We ran PBEsol on monoclinic La5Se2S5 [C2/m] and found that its cell volume V is 640.3 Å³ and its number of formula units Z is 2. We ran r2SCAN on rhombohedral CaPdAu2Ga4 [R-3m] and found that its volume of the unit cell (hexagonal axes) is 466.3 Å³ and its number of formula units Z is 3. We ran r2SCAN+rVV10 on cubic Cs2PbGeBr6 [Fm-3m] and found that its cell volume is 1468 Å³ and its number of formula units Z is 4. When HfZrSe4 [P4/mmm] is calculated with CHGNet 0.3.0 (machine-learned potential), the unit-cell volume is 141.9 Å³ and the number of atoms in the cell is 6. When tetragonal HfZrNb2Ge2 [I4mm] is calculated with r2SCAN, the cell volume is 221.0 Å³, the number of formula units Z is 2 and the volume per atom is 18.42 Å³. When B19 WIr is calculated with PET-OMat-S (machine-learned potential), the unit cell volume (Z = 2) is 60.76 Å³. We ran r2SCAN on cubic Nb6InGa [Pm-3] and found that its cell volume V (8 atoms) is 143.5 Å³. We ran r2SCAN on tetragonal MgAs2 [I4_122] and found that its unit-cell volume (Z = 4) is 290.6 Å³ and its volume per atom is 24.22 Å³.